Simulation summary

Within r2SCAN, face-centered cubic nickel is found to have a cell volume V of 42.14 Å³ and a number of atoms in the cell of 4.